{"formula": "gallium sulfide Ga6S7", "sg": "P3m1", "xc": "PBEsol", "calculated bandgap [eV]": 1.46}